amorphous SiYOx (Si:Y = 84:16) by a learned potential => dens. 2.613 g/cm^3, number density 67.006 atoms/nm³, average cation CN 4.312
Y2Cu3As4 [I4/mmm] by r2SCAN+rVV10 => crystallographic density Dx 6.97 g/cm^3, decomposition energy (negative if stable) 14 meV atom⁻¹, atomization energy per atom 4.54 eV atom⁻¹, electronic density of states at the Fermi level N(EF) 0.23 per eV per atom
Sm2Ti2O7 [Fd-3m] by HSE06 hybrid DFT => crystallographic density Dx 6.35 g/cm^3, decomposition energy (negative if stable) 24 meV atom⁻¹
Ba2Ni(PO4)2 [P21/c] by r2SCAN+U => crystallographic density Dx 4.59 g/cm^3
NiBO3 [R-3c] by r2SCAN+U (remark: elastically unstable) => crystallographic density Dx 4.64 g/cm^3
amorphous zinc tin oxide (Zn0.54Sn0.46O1.46) by r2SCAN+rVV10 (remark: a learned potential made the glass) => mass density ρm 6.24 g/cm^3
Be16BC7 [R-3m] by r2SCAN meta-GGA => crystallographic density Dx 2.41 g/cm^3, decomposition energy (negative if stable) 26 meV atom⁻¹, atomization energy per atom 5.24 eV atom⁻¹, electronic density of states at the Fermi level N(EF) 0.05 per eV per atom
Mg3SnMo6O16 [R-3m] by r2SCAN meta-GGA => crystallographic density Dx 5.30 g/cm^3, decomposition energy (negative if stable) 79 meV atom⁻¹, atomization energy per atom 5.59 eV atom⁻¹
Mn2(PO4)3 [R-3] by r2SCAN+U => crystallographic density Dx 3.24 g/cm^3
Y5GeSe4 [I4/m] by r2SCAN meta-GGA => crystallographic density Dx 5.69 g/cm^3, decomposition energy (negative if stable) 0 meV atom⁻¹, atomization energy per atom 5.37 eV atom⁻¹, electronic density of states at the Fermi level N(EF) 0.39 per eV per atom
CsCuTeS7 [P21] by DFT (PBEsol) => crystallographic density Dx 3.18 g/cm^3, decomposition energy (negative if stable) 86 meV atom⁻¹
TaReMoP3 [Cm] by r2SCAN meta-GGA => crystallographic density Dx 10.50 g/cm^3, mean nearest-neighbour distance 2.440 Å, cell parameter a 8.543 Å, length of lattice vector b 3.247 Å, unit-cell parameter c 6.483 Å, conventional-cell β 102.1 degrees
Mn4Al [I4/m] by DFT (PBEsol) => crystallographic density Dx 7.566 g/cm^3, mean nearest-neighbour distance 2.387 Å, cell parameter a 6.257 Å, unit-cell parameter c 2.767 Å, average distance from the Mn site to its 12 nearest neighbors 2.524 Å
LaMn2AsN2 [P21/m] by r2SCAN meta-GGA => crystallographic density Dx 6.23 g/cm^3
amorphous Ge17Ga14As9Se31.2Te28.8 by a learned potential => dens. 4.857 g/cm^3, number density 32.415 atoms/nm³, MCN 2.843
amorphous TiGeOx (Ti:Ge = 67:33) by r2SCAN+rVV10 (remark: a learned potential made the glass) => mass density ρm 3.84 g/cm^3